C28H30N4NiO8 (space group P-1)
functional: r²SCAN+rVV10
electrons per atom (filled shells, N 2p): 3.7
band centre from the valence band top (filled shells, N 2p): -5.63 eV
electrons per atom (filled shells, H 1s): 0.6
band centre from the valence band top (filled shells, H 1s): -6.46 eV
electrons per atom (filled shells, Ni 3d): 8.3
band centre from the valence band top (filled shells, Ni 3d): -1.46 eV

Co2CrS4 (space group I-42m)
functional: r²SCAN+rVV10
remark: doubtful
volume: 19.2 Å³/atom